Task: estimate the r²SCAN result for KMn$_{4}$AsSe$_{3}$ (Amm2, no. 38).
Answer: volume of the conventional unit cell (Z = 2) 493.6 Å³